Computed values

Task: estimate the rev-vdW-DF2 result for Pt2HfSe4Te2 (No. 8) (+2% biaxial strain in the (001) plane).
Answer: density of states within about 0.2 eV of the Fermi energy 0.239 states/eV per atom, strain energy Es 6.066 meV per atom and average in-plane stress (tensile positive) 2.108 GPa

Task: estimate the r²SCAN+rVV10 result for La3ZnAlSeS6 (P63).
Answer: calculated bandgap 2.17 eV

Q: What does r2SCAN meta-GGA give for Co2Ti3Zr4 (No. 12)?
A: The mean Bader effective charge QB of Zr is 0.48 e, the mean Bader effective charge QB of Ti is 0.70 e and the mean Bader effective charge QB of Co is -2.02 e.

Q: What does r²SCAN+rVV10 shifted to the HSE06 gap give for strontium bromide (SrBr2) (No. 62)?
A: The energy at which direct absorption first reaches 1 per micrometre is 5.87 eV, the calculated absorption threshold measured from the band-gap energy is 0.18 eV, the energy at which direct absorption first reaches 10 per micrometre is 6.33 eV, the linear absorption coefficient (direct transitions, 589 nm) is 0.00 per μm and the ideal solar cell efficiency η (thickness L = 0.5 μm, direct absorption) is 0.0 %.